First-principles data

TlTmS₂ (space group No. 166) / r²SCAN+rVV10 / m_h* (ab plane): 0.66 m₀ / c-axis hole mass m_h,c: 0.19 m₀
Ba4SbAsO (space group I4mm) / r²SCAN+rVV10 / m_h* (ab plane): 0.28 m₀ / c-axis hole mass m_h,c: 1.6 m₀
Pb4Eu3BiO14 (space group R-3m) / DFT-r2SCAN / m_h* (ab plane): 3.9 m₀ / c-axis hole mass m_h,c: 0.93 m₀
ThPuO4 (space group R-3m) / DFT-r2SCAN / m_h* (ab plane): 9.9 m₀ / c-axis hole mass m_h,c: 5.4 m₀
CeCoH₆ (space group No. 166) / DFT-r2SCAN / m_h* (ab plane): 37 m₀ / c-axis hole mass m_h,c: 27 m₀
selenate jarosite RbFe₃(SeO₄)₂(OH)₆ / r²SCAN+U / m_h* (ab plane): 0.99 m₀ / c-axis hole mass m_h,c: 30 m₀